Calculated properties

CoPd2Se4 (No. 74) by r²SCAN → bare plasma frequency ωpl 2.85 eV, square root of the mean-square Fermi velocity 3.83 ×10⁵ m/s, λ × ρ0 24.5 ×10⁻¹⁶ Ω m², minimum unscreened plasma frequency 2.67 eV, maximum plasma energy ħω_p 3.08 eV, best-axis ρλ 22.1 ×10⁻¹⁶ Ω m²
Ba3Be2O5 (P21/c) by r²SCAN → Ba 5p orbital occupancy per atom 5.9, occupied Ba 5p band center relative to the valence band maximum -10.58 eV, O 2p orbital occupancy per atom 5.3, occupied O 2p band center relative to the valence band maximum -1.36 eV
CrGeSe3 (No. 148), at 300 K by r2SCAN+rVV10 → cubic anharmonic force as a percentage of the harmonic force at classical thermal displacements 16, percentage share of four-phonon interactions in the scattering of heat-conducting phonons 3, coherences' conductivity κC as a percentage of total lattice thermal conductivity 1
BaLaNO (No. 160), -1.6% biaxial strain in the (0001) plane by r²SCAN → calculated minimum direct energy gap 1.117 eV